Calculated properties

## Ag1 Cs1 Te1 in Pnma
r2SCAN results
volume of the unit cell (12 atoms): 500.2 Å³

## Fe2(TeO3)3 in P63/m
r2SCAN results
unit cell volume: 428.4 Å³
number of formula units Z: 2

## F4 Na2 V1 in Cmmm
r2SCAN+U results
unit cell volume (14 atoms): 195.3 Å³

## Br1 O2 Ta1 in P6/mmm
r2SCAN results
unit-cell volume (24 atoms): 659.5 Å³